LaMoBO6 (P21) | r2SCAN | average Bader volume of La 17.7 Å³ | average Bader volume of Mo 10.1 Å³ | average Bader volume of B 1.4 Å³ | average Bader volume of O 14.4 Å³
tetragonal PdRhSnTi (I$\bar{4}$m2, No. 119) | r2SCAN | CIELAB lightness 76 | CIELAB a* -1 | b* (CIELAB color) -1 | CIELAB chroma C* 2
triclinic PPtS$_4$ (P$\bar{1}$, No. 2) | HSE06 | calculated bandgap 0.00 eV
orthorhombic In$_4$LaPt$_2$Sr (Amm2, No. 38) | r2SCAN | ε′(633 nm) 2.0 | imaginary part of the dielectric function at 633 nm 18
rhombohedral BrSbSrZn (R$\bar{3}$m, No. 166) | r2SCAN+rVV10 | splitting of the top two valence bands 0.00 eV
CaAlF5 (P21/c), holes | r2SCAN with spin–orbit coupling (remark: The holes are so heavy that they may hop rather than move in bands, which the calculation assumes) | Seebeck coefficient (1e+18 cm⁻³ doping, 600 K) 849 μV K⁻¹ | Seebeck coefficient (1e+19 cm⁻³ doping, 600 K) 650 μV K⁻¹ | Seebeck coefficient (1e+20 cm⁻³ doping, 600 K) 452 μV K⁻¹ | Seebeck coefficient (1e+21 cm⁻³ doping, 600 K) 252 μV K⁻¹
CoTeSe2 (P21/m) | r2SCAN+rVV10 | distance between the nearest cobalt and selenium atoms 2.35 Å | nearest-neighbour Te–Te distance 2.77 Å
trigonal Pb$_2$SeTe (P$\bar{3}$m1, No. 164) | r2SCAN | heat of formation -0.45 eV atom⁻¹
AuScHf2N2 (P63/mmc), neutral N vacancy, N-rich | LDA | defect formation enthalpy ΔH$_f$ 4.94 eV
Sr2NiCu (P63/mmc) | r2SCAN+rVV10 | distance between the nearest nickel and copper atoms 2.41 Å | distance between the nearest strontium and nickel atoms 3.12 Å
cubic GaIrRhSc (F$\bar{4}$3m, No. 216) | r2SCAN | average Bader volume of Sc 9.0 Å³ | average Bader volume of Rh 17.7 Å³ | average Bader volume of Ir 21.0 Å³ | average Bader volume of Ga 11.9 Å³
Cu3TaTe4 (P-43m) | HSE06 | calculated bandgap 1.79 eV